DFT results

compound; symmetry; method; result
Y3O3Se; R-3; r2SCAN; "per-axis rms displacement of Y atoms from equilibrium at 298 K 0.069 Å; per-axis rms displacement of O atoms from equilibrium at 298 K 0.078 Å; per-axis rms displacement of Se atoms from equilibrium at 298 K 0.075 Å"
CsMgPO4; P21/c; r2SCAN; "per-axis rms displacement of Cs atoms from equilibrium at 298 K 0.150 Å; per-axis rms displacement of Mg atoms from equilibrium at 298 K 0.105 Å; per-axis rms displacement of P atoms from equilibrium at 298 K 0.100 Å; per-axis rms displacement of O atoms from equilibrium at 298 K 0.155 Å"